Calculated properties

| Crystal | Symmetry | System | Functional | Result |
|---|---|---|---|---|
| CoGaGe | Pnma | (001)-plane biaxial strain: -1.5% | MACE-MPA-0 (machine-learned potential) | E(ε) − E(0) 3.863 meV/atom; ⟨σ∥⟩ (tension positive) -2.845 GPa |
| BaSrSn2N4 | I-4 | under uniaxial strain of -0.5% in the [110] direction | vdW-DF-cx | E(ε) − E(0) -0.007 meV/atom; uniaxial normal stress (compression negative) 0.014 GPa |